AuMnSb (space group I-4m2) by PBE => unit cell volume 133.3 Å³, number of atoms in the cell 6
Na5PbSb (space group R3m) by r2SCAN => unit cell volume (hexagonal axes, 21 atoms) 575.4 Å³